* K2NaFeF6 (Fm-3m): r2SCAN+U E_f -2.97 eV/atom
* intermetallic LiRuIn2 (Fm-3m, no. 225): PBEsol E_f -0.16 eV/atom
* GaAlBP3 (P3m1): PBEsol E_f -0.24 eV/atom
* UNCl (R-3m): r2SCAN+rVV10 E_f -2.03 eV/atom
* niobium gallium nitride Nb3GaN (Cmcm, no. 63): r2SCAN E_f -0.81 eV/atom
* Cu2BH3S4 (Cm, no. 8): HSEsol E_f -0.34 eV/atom
* scandium niobium oxide ScNbO4 (Cmmm, no. 65): PBE E_f -3.02 eV/atom
* intermetallic NaTlIn (P63mc, no. 186): r2SCAN E_f -0.15 eV/atom